Ca2NbN3 (Cmc21) / r²SCAN / maximum phonon frequency: 822 1/cm / highest long-wavelength LO phonon frequency ωLO: 817 1/cm / mean vibrational frequency: 359 1/cm / Debye temperature from the mean phonon frequency: 689 K / maximum phonon gap width Δω_max: 26 1/cm / zero-point vibrational energy: 66.8 meV atom⁻¹
hexagonal yttrium trihydroxide / r²SCAN / maximum phonon frequency: 3804 1/cm / highest long-wavelength LO phonon frequency ωLO: 3804 1/cm / mean vibrational frequency: 887 1/cm / Debye temperature from the mean phonon frequency: 1701 K / maximum phonon gap width Δω_max: 2948 1/cm / zero-point vibrational energy: 164.9 meV atom⁻¹
PdInTeO6 (P42nm) / r²SCAN (remark: has imaginary modes; may be too low, without LO-TO splitting) / maximum phonon frequency: 739 1/cm
BiGeF7 (P2_1) / r²SCAN / maximum phonon frequency: 680 1/cm / highest long-wavelength LO phonon frequency ωLO: 675 1/cm / mean vibrational frequency: 283 1/cm / Debye temperature from the mean phonon frequency: 543 K / maximum phonon gap width Δω_max: 25 1/cm / zero-point vibrational energy: 52.7 meV atom⁻¹
ordered Hf0.25Ti0.75C (Pm-3m) / r²SCAN / maximum phonon frequency: 831 1/cm / mean vibrational frequency: 417 1/cm / Debye temperature from the mean phonon frequency: 800 K / maximum phonon gap width Δω_max: 0 1/cm / zero-point vibrational energy: 77.5 meV atom⁻¹ / specific heat capacity at constant volume cV (T = 298 K): 0.383 J/(g K)
Zn2GeO4 (R-3) / r²SCAN / maximum phonon frequency: 814 1/cm / highest long-wavelength LO phonon frequency ωLO: 814 1/cm / mean vibrational frequency: 365 1/cm / Debye temperature from the mean phonon frequency: 701 K / maximum phonon gap width Δω_max: 132 1/cm / zero-point vibrational energy: 68.0 meV atom⁻¹
Ag2CdSiTe3S (Cm) / r²SCAN+rVV10 / maximum phonon frequency: 480 1/cm / highest long-wavelength LO phonon frequency ωLO: 480 1/cm / mean vibrational frequency: 143 1/cm / Debye temperature from the mean phonon frequency: 275 K / maximum phonon gap width Δω_max: 106 1/cm / zero-point vibrational energy: 26.6 meV atom⁻¹
tetragonal SrCuO2 / r²SCAN (remark: may be too low, without LO-TO splitting) / maximum phonon frequency: 549 1/cm
MgBe2Te3 (Cc) / r²SCAN+rVV10 / maximum phonon frequency: 488 1/cm / highest long-wavelength LO phonon frequency ωLO: 470 1/cm / mean vibrational frequency: 233 1/cm / Debye temperature from the mean phonon frequency: 447 K / maximum phonon gap width Δω_max: 105 1/cm / zero-point vibrational energy: 43.3 meV atom⁻¹
LaBiSnO6 (P-31c) / r²SCAN / maximum phonon frequency: 634 1/cm / mean vibrational frequency: 326 1/cm / Debye temperature from the mean phonon frequency: 626 K / maximum phonon gap width Δω_max: 66 1/cm / zero-point vibrational energy: 60.7 meV atom⁻¹ / specific heat capacity at constant volume cV (T = 298 K): 0.315 J/(g K)
ordered Hg0.4Cd0.4Zn0.2Se (I-4m2) / r²SCAN+rVV10 (remark: may be too low, without LO-TO splitting) / maximum phonon frequency: 215 1/cm
olivine-type Mg2GeSe4 / r²SCAN / maximum phonon frequency: 323 1/cm / highest long-wavelength LO phonon frequency ωLO: 320 1/cm / mean vibrational frequency: 169 1/cm / Debye temperature from the mean phonon frequency: 323 K / maximum phonon gap width Δω_max: 0 1/cm / zero-point vibrational energy: 31.3 meV atom⁻¹
SbSe (P-3m1) / r²SCAN+rVV10 (remark: may be too low, without LO-TO splitting) / maximum phonon frequency: 203 1/cm
Sr6N2Te3 (R-3c) / r²SCAN+rVV10 / maximum phonon frequency: 463 1/cm / highest long-wavelength LO phonon frequency ωLO: 463 1/cm / mean vibrational frequency: 151 1/cm / Debye temperature from the mean phonon frequency: 289 K / maximum phonon gap width Δω_max: 66 1/cm / zero-point vibrational energy: 28.1 meV atom⁻¹
GeSb4S7 (P21/m) / r²SCAN+rVV10 / maximum phonon frequency: 350 1/cm / highest long-wavelength LO phonon frequency ωLO: 350 1/cm / mean vibrational frequency: 171 1/cm / Debye temperature from the mean phonon frequency: 328 K / maximum phonon gap width Δω_max: 0 1/cm / zero-point vibrational energy: 31.8 meV atom⁻¹
La4NS3Cl3 (P6_3mc) / r²SCAN / maximum phonon frequency: 505 1/cm / highest long-wavelength LO phonon frequency ωLO: 505 1/cm / mean vibrational frequency: 176 1/cm / Debye temperature from the mean phonon frequency: 338 K / maximum phonon gap width Δω_max: 120 1/cm / zero-point vibrational energy: 32.8 meV atom⁻¹
Al5As2PSe3 (Pmm2) / r²SCAN / maximum phonon frequency: 457 1/cm / highest long-wavelength LO phonon frequency ωLO: 457 1/cm / mean vibrational frequency: 239 1/cm / Debye temperature from the mean phonon frequency: 458 K / maximum phonon gap width Δω_max: 12 1/cm / zero-point vibrational energy: 44.4 meV atom⁻¹
La6IrO12 (R-3) / r²SCAN / maximum phonon frequency: 675 1/cm / mean vibrational frequency: 284 1/cm / Debye temperature from the mean phonon frequency: 544 K / maximum phonon gap width Δω_max: 43 1/cm / zero-point vibrational energy: 52.8 meV atom⁻¹ / specific heat capacity at constant volume cV (T = 298 K): 0.325 J/(g K)
LaMn2SiN (Cmcm) / r²SCAN (remark: may be too low, without LO-TO splitting) / maximum phonon frequency: 644 1/cm
Na6MnSe4 (P63mc) / r²SCAN+rVV10 / maximum phonon frequency: 255 1/cm / highest long-wavelength LO phonon frequency ωLO: 255 1/cm / mean vibrational frequency: 139 1/cm / Debye temperature from the mean phonon frequency: 268 K / maximum phonon gap width Δω_max: 0 1/cm / zero-point vibrational energy: 25.9 meV atom⁻¹
Cs2MnSe2 (Ibam) / r²SCAN+rVV10 / maximum phonon frequency: 232 1/cm / highest long-wavelength LO phonon frequency ωLO: 232 1/cm / mean vibrational frequency: 102 1/cm / Debye temperature from the mean phonon frequency: 195 K / maximum phonon gap width Δω_max: 32 1/cm / zero-point vibrational energy: 18.9 meV atom⁻¹
ganomalite (Ca5Pb9MnSi9O33) / r²SCAN+U / maximum phonon frequency: 1074 1/cm / mean vibrational frequency: 389 1/cm / Debye temperature from the mean phonon frequency: 747 K / maximum phonon gap width Δω_max: 132 1/cm / zero-point vibrational energy: 72.4 meV atom⁻¹ / specific heat capacity at constant volume cV (T = 298 K): 0.358 J/(g K)
In2Sn2S5 (C2/m) / r²SCAN+rVV10 (remark: may be too low, without LO-TO splitting) / maximum phonon frequency: 359 1/cm
AlB12C2 (Cm) / r²SCAN (remark: may be too low, without LO-TO splitting) / maximum phonon frequency: 1194 1/cm